Simulation summary

## tantalum pentoxide in #51
r2SCAN meta-GGA results
dE_g/dP: 13.1 meV/GPa
calculated dE_g/d ln V: -2.80 eV
calculated hydrostatic deformation potential of the lowest direct gap (dE/d ln V): -0.86 eV
bulk modulus: 215 GPa